formula & space group & theory & result \\
\hline
intermetallic Pd$_6$Ag$_5$Zn & P4/mmm & r2SCAN, harmonic & upper bound over lower bound of the lowest forbidden phonon frequency range (DFT-r2SCAN, 1 if there is none) 1; r2SCAN zero-point vibrational energy 24.4 meV atom⁻¹; S$_{vib}$(298 K, r2SCAN) 460 J/(mol K) \\
PtSi$_2$ (platinum silicide) & Fm-3m & DFT-PBEsol & average linear CTE at 300 K 8.233 10⁻⁶/K; Grüneisen parameter at 300 K 1.775; molar heat capacity at constant pressure and 300 K 67.83 J/(mol K); S(298.15 K) 80.52 J/(mol K) \\
Sr2AuSn & P21/m & DFT-r2SCAN & E above hull 54 meV atom⁻¹; cohesion energy 3.32 eV atom⁻¹; D(E$_F$) 0.56 per eV per atom; γ$_{bare}$ 5.32 mJ/(mol K²); volumetric mass density 6.29 g/cm³; DFT+SOC formation energy -0.759 eV atom⁻¹ \\
Y3Fe6Co2Ni & R-3m & DFT-r2SCAN & E above hull 83 meV atom⁻¹; cohesion energy 4.61 eV atom⁻¹; D(E$_F$) 0.61 per eV per atom; γ$_{bare}$ 17.3 mJ/(mol K²); volumetric mass density 6.94 g/cm³ \\
intermetallic Ag$_3$Zn$_3$Ga$_2$ & C2/m & DFT-r2SCAN & E above hull 87 meV atom⁻¹; cohesion energy 2.29 eV atom⁻¹; D(E$_F$) 0.21 per eV per atom; γ$_{bare}$ 3.92 mJ/(mol K²); volumetric mass density 8.40 g/cm³ \\
intermetallic TiTaW & P3m1 & DFT-r2SCAN & E above hull 42 meV atom⁻¹; cohesion energy 6.90 eV atom⁻¹; D(E$_F$) 0.96 per eV per atom; γ$_{bare}$ 6.78 mJ/(mol K²); volumetric mass density 13.61 g/cm³; DFT+SOC formation energy -0.022 eV atom⁻¹ \\
intermetallic BaPt$_2$Au$_4$ & I4/mmm & DFT-r2SCAN & E above hull 102 meV atom⁻¹; cohesion energy 4.24 eV atom⁻¹; D(E$_F$) 0.40 per eV per atom; γ$_{bare}$ 6.58 mJ/(mol K²); volumetric mass density 15.74 g/cm³; DFT+SOC formation energy -0.357 eV atom⁻¹ \\
Ca$_2$BeSi$_2$O$_7$ & P-42$_1$m & DFT-r2SCAN & isochoric heat capacity C$_V$ at T = 50 K 20 J/(mol K); isochoric heat capacity C$_V$ at T = 100 K 70 J/(mol K); isochoric heat capacity C$_V$ at T = 200 K 146 J/(mol K); isochoric heat capacity C$_V$ at T = 298 K 196 J/(mol K); isochoric heat capacity C$_V$ at T = 600 K 262 J/(mol K); isochoric heat capacity C$_V$ at T = 1000 K 284 J/(mol K) \\